According to r²SCAN with HSE06 band edges, Mn on Zn's site in ZnInAlO4 (Cmcm) (remark: further charges may be stable) has an ε(2+/+) − E$_v$ of 0.50 eV, an E$_c$ − ε(2+/+) of 2.83 eV, an ε(+/0) − E$_v$ of 1.50 eV and an E$_c$ − ε(+/0) of 1.83 eV.